First-principles data

ThCuSrSe4 in P21/m was studied in r2SCAN+rVV10, where its mean Bader basin volume V_Bader of Sr equals 19.1 Å3, its mean Bader basin volume V_Bader of Cu equals 13.4 Å3, its mean Bader basin volume V_Bader of Th equals 21.3 Å3 and its mean Bader basin volume V_Bader of Se equals 29.8 Å3.
Y6In3O2 in I4/mmm was studied in r2SCAN, where its computed band-gap energy equals 0.00 eV.
RuKAsO6 in P312 was studied in r2SCAN, where its electron DOS effective mass equals 4.7 mₑ, its effective density of states for electrons at room temperature equals 2.6e+20 cm⁻³, its spacing of the two lowest CBs equals 0.41 eV, its hole effective mass mh* equals 2.0 mₑ, its m*_DOS,h equals 3.5 mₑ and its valence band effective density of states Nv at room temperature equals 1.6e+20 cm⁻³.
PtMgSr2 in R3m was studied in r2SCAN+rVV10, where its mean Bader basin volume V_Bader of Sr equals 35.3 Å3, its mean Bader basin volume V_Bader of Mg equals 13.9 Å3 and its mean Bader basin volume V_Bader of Pt equals 53.9 Å3.
Within r2SCAN+U, Ni2Fe3VP6O24 in R3 is found to have a ΔE_hull of 30 meV atom⁻¹ and a calculated density of 3.53 g/cm3.
cubic ZrB12 (100) on rhombohedral Sb2Te3 (0001) was studied in r2SCAN+rVV10, where its shortest film–substrate distance equals 2.31 Å and its interface dipole potential equals -0.358 eV.
Fr2NaAmCl6 in Fm-3m was studied in r2SCAN+rVV10, where its ΔE_hull equals 0.0 meV atom⁻¹, its calculated density equals 4.85 g/cm3 and its ΔHf (incl. SOC) equals -2.376 eV per atom.
Within r2SCAN, CuAsF7 in Imma is found to have an electron DOS effective mass of 9.3 mₑ, an effective density of states for electrons at room temperature of 7.1e+20 cm⁻³, a separation between the lowest conduction band and the next one of the same spin of 2.71 eV, a m*_DOS,h of 24 mₑ, a valence band effective density of states Nv at room temperature of 2.9e+21 cm⁻³ and an energy separation to the next valence band of the same spin of 0.60 eV.
Within r2SCAN+rVV10, TiO2–WO3–ZrO2 glass (85 mol% TiO2, 8 mol% WO3, 7 mol% ZrO2) (remark: a learned potential made the glass) is found to have a harmonic lattice specific heat CV at 500 K of 0.707 kJ/(kg K) and a harmonic lattice specific heat CV at 600 K of 0.735 kJ/(kg K).
Al3Sr3Si2SbO14 in P321 (+1.5% biaxial strain parallel to (0001)) was studied in HSE06, where its mean atomic volume equals 13.0 Å³ per atom.
Li (110) on Ru-terminated RuSi (111) (caesium chloride structure) was studied in r2SCAN+rVV10, where its interfacial cleavage energy equals 2.29 J/m^2, its work of adhesion (capped at twice the metal surface energy) equals 1.10 J/m^2, its contact angle equals 0 ° and its interlayer distance at the interface equals 1.62 Å.
ordered Ba0.5Ca0.5PdZn in P-3m1 was studied in r2SCAN, where its incompressibility equals 54 GPa.